First-principles data

- AgZnInSe3 (Cm): PBEsol volume of the unit cell 306.7 Å³, number of atoms in the cell 12
- PbHg3Te4 (I-42m): LDA volume of the unit cell 575.3 Å³, number of formula units Z 2, volume per atom 35.96 Å³
- TaTiV3Cu (R3m): PBEsol unit cell volume (hexagonal axes) 254.3 Å³, number of formula units Z 3
- trigonal ZrSiC2 (P3m1, trigonal): r2SCAN conventional cell volume (8 atoms) 106.8 Å³
- cubic Ba2AlTaO6 (Fm-3m, cubic): r2SCAN unit cell volume 506.8 Å³, number of atoms in the cell 40, volume per atom 12.67 Å³
- rhombohedral Sr4P2ClI (R-3m, rhombohedral): PBEsol conventional cell volume (hexagonal axes) 748.4 Å³, number of formula units Z 3
- monoclinic Mg2HgSe3 (Cc, monoclinic): HSE06 volume of the conventional unit cell (Z = 4) 655.7 Å³
- rhombohedral Li4Cu3CrO8 (R-3m, rhombohedral): r2SCAN unit-cell volume (hexagonal axes, 48 atoms) 411.8 Å³
- monoclinic In2Al2P3As (Cm, monoclinic): PBE unit cell volume 386.9 Å³, number of formula units Z 2
- zinc-blende GaSb (F-43m, cubic): HSEsol volume of the unit cell (Z = 4) 224.6 Å³
- ordered Hf0.5Zr0.5O2 (I-4m2, tetragonal): MACE-MPA-0 (machine-learned potential) cell volume V 175.6 Å³, number of atoms in the cell 12
- tetragonal Zr5Pd (P4/mmm, tetragonal): r2SCAN unit cell volume 130.0 Å³, number of atoms in the cell 6
- Ta2W3Co4 (P-3m1): PET-OMat-S (machine-learned potential) unit cell volume 129.8 Å³, number of formula units Z 1
- tetragonal KAgBr2 (P4/mmm, tetragonal): PBE unit cell volume 122.0 Å³, number of atoms in the cell 4
- CdSbP (C2): r2SCAN+rVV10 unit-cell volume (Z = 4) 315.1 Å³
- orthorhombic YAl2N3 (Cmcm, orthorhombic): r2SCAN unit cell volume (Z = 4) 260.1 Å³